First-principles data

## Sn4As2Se in No. 166
r2SCAN+rVV10 results
mean surface energy of the equilibrium shape: 0.46 J/m²
flatness of the equilibrium shape: 1.06
elongation of the equilibrium shape: 1
sphericity of the equilibrium shape: 0.93
formation energy of a 5 nm particle: -0.070 eV per atom

## RbBO2 in R-3c
r²SCAN results
mean surface energy of the equilibrium shape: 0.32 J/m²
share of the equilibrium shape on its main form of face: 45 %
flatness of the equilibrium shape: 1.87
elongation of the equilibrium shape: 1
sphericity of the equilibrium shape: 0.86
formation energy of a 5 nm particle: -2.395 eV per atom

## CoCu2LaBa2O7 in No. 46
r²SCAN results
mean surface energy of the equilibrium shape: 0.92 J/m²
share of the equilibrium shape on its main form of face: 48 %
flatness of the equilibrium shape: 1.057
elongation of the equilibrium shape: 1.04
sphericity of the equilibrium shape: 0.93
formation energy of a 5 nm particle: -2.038 eV per atom

## Co2BiO6 in No. 162
PBEsol results
mean surface energy of the equilibrium shape: 0.854 J/m²
flatness of the equilibrium shape: 1.43
elongation of the equilibrium shape: 1
sphericity of the equilibrium shape: 0.89
formation energy of a 5 nm particle: -0.980 eV per atom

## Ti6Fe5In2 in Cmmm
r²SCAN results
mean surface energy of the equilibrium shape: 1.27 J/m²
share of the equilibrium shape on its main form of face: 53 %
flatness of the equilibrium shape: 2.23
elongation of the equilibrium shape: 1.04
formation energy of a 5 nm particle: -0.005 eV per atom

## Ru4YCsGe2As2 in No. 123
r²SCAN results
mean surface energy of the equilibrium shape: 0.69 J/m²
share of the equilibrium shape on its main form of face: 66 %
flatness of the equilibrium shape: 4.02
elongation of the equilibrium shape: 1
sphericity of the equilibrium shape: 0.68
formation energy of a 5 nm particle: -0.457 eV per atom